Calculated properties

We ran r2SCAN on LaMgNi2Zn2 [#164] and found that its quadrupole coupling size (Mg) is 4.86 MHz, its highest NQR line (Mg) is 1.46 MHz, its field gradient Vzz (Ni) is 2.58 ×10²¹ V/m², its field gradient's asymmetry (Ni) is 0.00, its quadrupole coupling size (Ni) is 10.1 MHz and its highest NQR line (Ni) is 5.06 MHz.

We ran r²SCAN+rVV10 on C7H4ONBr [#4] and found that its quadrupole coupling size (N) is 6.14 MHz, its highest NQR line (N) is 5.34 MHz, its field gradient Vzz (Br) is 74.7 ×10²¹ V/m², its field gradient's asymmetry (Br) is 0.05, its quadrupole coupling size (Br) is 557 MHz and its highest NQR line (Br) is 279 MHz.

We ran r²SCAN+rVV10 on Tl2TiI4Cl2 [#12] and found that its quadrupole coupling size (Cl) is 9.86 MHz and its highest NQR line (Cl) is 4.97 MHz.

When Ca4Rh7Sb6 [#229] is calculated with r2SCAN, the quadrupole coupling size (Sb) is 89.6 MHz and the highest NQR line (Sb) is 26.9 MHz.

We ran r2SCAN on MoMnCo [Imma] and found that its quadrupole coupling size (Mn) is 16.3 MHz, its highest NQR line (Mn) is 4.76 MHz, its field gradient Vzz (Co) is 2.06 ×10²¹ V/m², its field gradient's asymmetry (Co) is 0.18, its quadrupole coupling size (Co) is 20.9 MHz and its highest NQR line (Co) is 4.47 MHz.

We ran r2SCAN on SrLaCu3 [#63] and found that its quadrupole coupling size (La) is 12.0 MHz and its highest NQR line (La) is 2.57 MHz.

We ran r²SCAN+rVV10 on CuHgInTe3 [#8] and found that its quadrupole coupling size (In) is 84.2 MHz and its highest NQR line (In) is 13.3 MHz.

When MnCo2Ni5 [#42] is calculated with r2SCAN, the quadrupole coupling size (Co) is 23.8 MHz and the highest NQR line (Co) is 5.09 MHz.

We ran r²SCAN+rVV10 on ThHTeBr [R3m] and found that its quadrupole coupling size (H) is 0.031 MHz, its highest NQR line (H) is 0.023 MHz, its field gradient Vzz (Te) is 2.67 ×10²¹ V/m², its field gradient's asymmetry (Te) is 0.00, its field gradient Vzz (Br) is 1.05 ×10²¹ V/m² and its field gradient's asymmetry (Br) is 0.00.

We ran r2SCAN on KBiF6 [#206] and found that its quadrupole coupling size (Bi) is 41.7 MHz, its highest NQR line (Bi) is 6.95 MHz, its field gradient Vzz (F) is 17.6 ×10²¹ V/m² and its field gradient's asymmetry (F) is 0.04.

When Ca3Ni6PdB2 [#166] is calculated with r2SCAN, the quadrupole coupling size (Pd) is 236 MHz, the highest NQR line (Pd) is 70.8 MHz, the field gradient Vzz (B) is -0.44 ×10²¹ V/m², the field gradient's asymmetry (B) is 0.00, the quadrupole coupling size (B) is 0.435 MHz and the highest NQR line (B) is 0.218 MHz.

When Sr3Mn2O5Cl2 [#139] is calculated with r²SCAN+U, the quadrupole coupling size (Cl) is 2.70 MHz and the highest NQR line (Cl) is 1.35 MHz.

We ran r2SCAN on RbZn2AsH2 [#63] and found that its quadrupole coupling size (Zn) is 7.52 MHz, its highest NQR line (Zn) is 2.25 MHz, its field gradient Vzz (As) is 3.84 ×10²¹ V/m², its field gradient's asymmetry (As) is 0.04, its quadrupole coupling size (As) is 28.9 MHz and its highest NQR line (As) is 14.4 MHz.

We ran r2SCAN on Ti2BiN [#194] and found that its quadrupole coupling size (Bi) is 569 MHz, its highest NQR line (Bi) is 94.8 MHz, its field gradient Vzz (N) is -0.48 ×10²¹ V/m², its field gradient's asymmetry (N) is 0.00, its quadrupole coupling size (N) is 0.237 MHz and its highest NQR line (N) is 0.178 MHz.

We ran r²SCAN+rVV10 on ordered Cs2.5Li0.5Bi [#194] and found that its quadrupole coupling size (Bi) is 5.08 MHz and its highest NQR line (Bi) is 0.847 MHz.

We ran r2SCAN on Rb2PaMoO6 [#139] and found that its quadrupole coupling size (Mo) is 2.57 MHz and its highest NQR line (Mo) is 0.771 MHz.

When Ca2LaCu [#99] is calculated with r2SCAN, the quadrupole coupling size (Cu) is 1.59 MHz and the highest NQR line (Cu) is 0.794 MHz.

When C6H24B2CrN2 [C2/c] is calculated with r²SCAN+rVV10, the quadrupole coupling size (Cr) is 7.03 MHz, the highest NQR line (Cr) is 3.69 MHz, the field gradient Vzz (B) is -0.81 ×10²¹ V/m², the field gradient's asymmetry (B) is 0.71, the quadrupole coupling size (B) is 0.791 MHz and the highest NQR line (B) is 0.428 MHz.

When BaCa2Au3 [#65] is calculated with r2SCAN, the quadrupole coupling size (Ca) is 0.867 MHz and the highest NQR line (Ca) is 0.183 MHz.

When ordered Rb2Mg0.5Cd0.5Sn [#12] is calculated with r2SCAN, the quadrupole coupling size (Mg) is 19.7 MHz, the highest NQR line (Mg) is 5.88 MHz, the field gradient Vzz (Cd) is -24.1 ×10²¹ V/m², the field gradient's asymmetry (Cd) is 0.16, the field gradient Vzz (Sn) is 5.16 ×10²¹ V/m² and the field gradient's asymmetry (Sn) is 0.12.

We ran r2SCAN on NaLi2LaAs2 [P-3m1] and found that its quadrupole coupling size (Li) is 0.059 MHz, its highest NQR line (Li) is 0.030 MHz, its field gradient Vzz (La) is 0.20 ×10²¹ V/m², its field gradient's asymmetry (La) is 0.00, its quadrupole coupling size (La) is 0.995 MHz and its highest NQR line (La) is 0.213 MHz.

We ran r2SCAN on ordered Zr0.5Ti0.5Pd7 [#123] and found that its quadrupole coupling size (Ti) is 8.23 MHz and its highest NQR line (Ti) is 1.76 MHz.

When Ca2CuZn4Ga3 [#115] is calculated with r2SCAN, the quadrupole coupling size (Cu) is 3.42 MHz and the highest NQR line (Cu) is 1.71 MHz.

When La2CuN2F2 [#139] is calculated with r2SCAN, the quadrupole coupling size (Cu) is 32.9 MHz, the highest NQR line (Cu) is 16.4 MHz, the field gradient Vzz (N) is 6.42 ×10²¹ V/m², the field gradient's asymmetry (N) is 0.43, the quadrupole coupling size (N) is 3.17 MHz and the highest NQR line (N) is 2.72 MHz.